DFT results

DFT (r2SCAN) gives YScSbAsO₈ (I4̄m2) a lowest zone-center optical phonon frequency (negative if imaginary) of 72.30 cm-1, an average high-frequency dielectric constant of 3.759, a n∞ (orientational average) of 1.939 and a birefringence Δn (ne − no) of 0.120.
DFT (PBEsol) gives Sn₂OFBr (Cmme) a lowest zone-center optical phonon frequency (negative if imaginary) of 38.73 cm-1, an average high-frequency dielectric constant of 6.458 and a n∞ (orientational average) of 2.541.
DFT (r2SCAN) predicts that CsMgBeI₅ (P1) has a lowest zone-center optical phonon frequency (negative if imaginary) of 24.21 cm-1.
MEAM (force field) gives CoPt3 (Pm-3m) (+3% biaxial strain in the (001) plane) a lowest zone-center optical phonon frequency (negative if imaginary) of 140.2 cm-1.
rVV10 gives magnesium metastannate (P2₁/m) (+3% biaxial strain in the (001) plane, other dimensions held) a lowest zone-center optical phonon frequency (negative if imaginary) of 72.19 cm-1.
PET-OMat-S (machine-learned potential) predicts that CuAl (Pm3̄m) (+2.4% biaxial strain in the (001) plane) has a lowest zone-center optical phonon frequency (negative if imaginary) of 240.5 cm-1.
DFT (PBEsol) gives In₃NAs₂ (P3m1) (+2% biaxial strain in the (10-10) plane, other dimensions held) a lowest zone-center optical phonon frequency (negative if imaginary) of 38.18 cm-1.
MACE-MPA-0+D3(BJ) (machine-learned potential) predicts that Na₂Ga₂OSe₃ (C2) has a lowest zone-center optical phonon frequency (negative if imaginary) of 66.15 cm-1.